Q: What does r2SCAN with HSE06 band edges give for the H interstitial (H_i) in titanium pyroarsenate (TiAs2O7) in C2/c?
A: The transition level above valence band (+1/0) is 3.80 eV and the transition level below conduction band (+1/0) is 0.78 eV.

Task: estimate the r2SCAN with HSE06 band edges result for a Ge antisite on the Cd site (Ge_Cd) in CdAg2GeS4 in Pmn21 (remark: further charges may be stable).
Answer: transition level above valence band (+2/0) 0.58 eV and transition level below conduction band (+2/0) 1.18 eV

Q: What does r2SCAN with HSE06 band edges give for a Mg monovacancy (V_Mg) in Mg6GeO8 in Fm-3m?
A: The transition level above valence band (-1/-2) is 2.50 eV and the transition level below conduction band (-1/-2) is 3.69 eV.

Task: estimate the HSE06 result for the Al–vacancy complex (Al_Zn–V_S) in cubic zinc sulphide.
Answer: transition level above valence band (+3/+1) 0.97 eV, transition level below conduction band (+3/+1) 2.40 eV, transition level above valence band (+1/-1) 2.52 eV and transition level below conduction band (+1/-1) 0.85 eV

Task: estimate the DD-RSH-CAM result for an O dopant on a N site (O_N) in hafnium(IV) nitride (Hf3N4) in C2/m (site 4i at 0.15 0 0.34) (remark: further charges may be stable).
Answer: transition level above valence band (+1/0) 1.99 eV and transition level below conduction band (+1/0) 0.00 eV

Q: What does r2SCAN+rVV10 with HSE06 band edges give for interstitial H in 3R-MoSeS in R3m?
A: The transition level above valence band (+1/0) is 0.94 eV, the transition level below conduction band (+1/0) is 0.43 eV, the transition level above valence band (0/-1) is 1.29 eV and the transition level below conduction band (0/-1) is 0.07 eV.

Q: What does r2SCAN with HSE06 band edges give for a Sb dopant on a Sn site (Sb_Sn) in Al2SnB2O6F2 in I41/amd (remark: further charges may be stable)?
A: The transition level above valence band (+1/0) is 3.43 eV, the transition level below conduction band (+1/0) is 1.90 eV, the transition level above valence band (0/-1) is 3.78 eV, the transition level below conduction band (0/-1) is 1.55 eV, the transition level above valence band (-1/-2) is 4.39 eV and the transition level below conduction band (-1/-2) is 0.94 eV.

Q: What does HSE06 give for the S–vacancy complex (S_O–V_Si) in α-quartz silicon dioxide (remark: S_O–v_Si(-4) may not be converged)?
A: The transition level above valence band (-2/-4) is 6.92 eV and the transition level below conduction band (-2/-4) is 0.86 eV.

Q: What does HSE06 give for a Tb dopant on a Cd site (Tb_Cd) in Ga4CdSb4Se in R3m (remark: 4f levels left out)?
A: The transition level above valence band (+1/0) is 0.80 eV and the transition level below conduction band (+1/0) is 0.00 eV.

Task: estimate the HSE06 result for a Mg monovacancy (V_Mg) in magnesium mercury sulfide Mg2HgS3 in Fdd2 (site 8a at 0 0 0).
Answer: transition level above valence band (+4/+2) 0.56 eV, transition level below conduction band (+4/+2) 2.19 eV, transition level above valence band (+2/0) 1.09 eV, transition level below conduction band (+2/0) 1.66 eV, transition level above valence band (0/-2) 1.55 eV and transition level below conduction band (0/-2) 1.19 eV

Q: What does r2SCAN with HSE06 band edges give for a S monovacancy (V_S) in terbium copper tin sulfide Tb3CuSnS7 in P63 (site 6c at 0.08 0.56 0.26) (remark: further charges may be stable; 4f levels left out)?
A: The transition level above valence band (+2/0) is 0.75 eV and the transition level below conduction band (+2/0) is 1.81 eV.

Task: estimate the HSE06 result for Zn vacancy in MgZnSe2 in P-4m2.
Answer: transition level above valence band (-1/-2) 1.06 eV and transition level below conduction band (-1/-2) 1.88 eV